Computed values

| compound | space group | method | calculated electronic band gap [eV] |
|---|---|---|---|
| RhFeO4 | P2_1/c | HSE06 | 0.00 |
| GaZnSc | P-6m2 | r²SCAN | 0.00 |